Simulation summary

PbFCl-type LaSF | PET-MAD-S 1.6 (machine-learned potential) | volume of the conventional unit cell 114.7 Å³ | number of atoms in the cell 6
GeSiN2O (P21) | DFT (PBEsol) | volume of the conventional unit cell 130.0 Å³ | number of formula units Z 2
Ti₂Cu₂Zn (#65) | r2SCAN meta-GGA | volume of the conventional unit cell 138.3 Å³ | number of formula units Z 2
CdInVF₆ (#5) | r2SCAN+U | volume of the conventional unit cell 312.7 Å³ | number of atoms in the cell 18
GeSb₂Se₄ (#166) | DFT-LDA | volume of the conventional unit cell (hexagonal axes, Z = 3) 510.3 Å³
ClF (P21/c) | rev-vdW-DF2 | volume of the conventional unit cell 149.4 Å³ | number of formula units Z 4
SrAu₂SiSSe₃ (#1) | MACE-MPA-0 (machine-learned potential) | volume of the conventional unit cell (Z = 1) 220.0 Å³ | volume per atom 27.51 Å³
Hf₄TiTa₂C₆O₂ (#164) | r2SCAN meta-GGA | volume of the conventional unit cell 183.0 Å³ | number of formula units Z 1
delta3-MoN | SevenNet-l3i5 (machine-learned potential) | volume of the conventional unit cell 164.1 Å³ | number of formula units Z 8 | volume per atom 10.26 Å³
LiSiBO₄ (#7) | DFT (PBE) | volume of the conventional unit cell 136.4 Å³ | number of atoms in the cell 14
Cr (Im-3m) | vdW-DF2 | volume of the conventional unit cell 24.86 Å³ | number of atoms in the cell 2
ZnI (#194) | HSE06+D3 | volume of the conventional unit cell (8 atoms) 247.0 Å³ | volume per atom 30.88 Å³
Ti2Ge2Te7 (C2/m) | DFT (PBEsol) | volume of the conventional unit cell 632.7 Å³ | number of formula units Z 2
MoNiB (#11) | r2SCAN meta-GGA | volume of the conventional unit cell 184.1 Å³ | number of formula units Z 6 | volume per atom 10.23 Å³
Ti₂Co₂Ag (#127) | DFT (PBEsol) | volume of the conventional unit cell (10 atoms) 134.9 Å³
YHg₂ (#191) | r2SCAN-L | volume of the conventional unit cell 72.77 Å³ | number of atoms in the cell 3
Ca4HgSe5 (R-3m) | MACE-MPA-0 (machine-learned potential) | volume of the conventional unit cell (hexagonal axes) 793.5 Å³ | number of formula units Z 3
wurtz-stannite ZnCu₂SiS₄ | r2SCAN meta-GGA | volume of the conventional unit cell (Z = 2) 286.7 Å³ | volume per atom 17.92 Å³
ScAl₆GaAs₈ (#156) | WC | volume of the conventional unit cell (Z = 1) 376.3 Å³
LiAuI₄ (#14) | optB86b-vdW | volume of the conventional unit cell 394.2 Å³ | number of atoms in the cell 12 | volume per atom 32.85 Å³
PbCd₄S₅ (#12) | r2SCAN meta-GGA | volume of the conventional unit cell 428.7 Å³ | number of atoms in the cell 20
Mn₅GaB₂ (#140) | r2SCAN meta-GGA | volume of the conventional unit cell 346.2 Å³ | number of formula units Z 4
EuY₂Se₄ (#62) | PBE+U | volume of the conventional unit cell 782.0 Å³ | number of formula units Z 4 | volume per atom 27.93 Å³
NdRhBr (#166) | rev-vdW-DF2 | volume of the conventional unit cell (hexagonal axes, Z = 6) 497.2 Å³ | volume per atom 27.62 Å³
In₃GaAs₄ (#115) | vdW-DF2 | volume of the conventional unit cell 246.7 Å³ | number of formula units Z 1
AgAu₂InSb₂ (#115) | SevenNet-0 (machine-learned potential) (remark: doubtful: it relaxed to a cell whose proportions differ from the given one's by over 8%) | volume of the conventional unit cell (6 atoms) 147.8 Å³
Er₂O₂Se (#164) | MS-PBEl | volume of the conventional unit cell (Z = 1) 85.95 Å³ | volume per atom 17.19 Å³
SnSi3Ge4 (I-42m) | PET-MAD-S 1.6 (machine-learned potential) | volume of the conventional unit cell (32 atoms) 736.2 Å³ | volume per atom 23.01 Å³
YRh₂Si (#194) | DFT (PBEsol) | volume of the conventional unit cell (24 atoms) 388.8 Å³
BaReF₆ (#166) | HSE06 hybrid DFT | volume of the conventional unit cell (hexagonal axes, Z = 3) 365.9 Å³
NiPt (#166) | AM05 | volume of the conventional unit cell (hexagonal axes) 77.55 Å³ | number of formula units Z 3
Sb2AlNAs2 (I-4m2) | PET-MAD-S 1.6 (machine-learned potential) (remark: doubtful: it relaxed to a cell whose proportions differ from the given one's by over 8%) | volume of the conventional unit cell (Z = 2) 278.8 Å³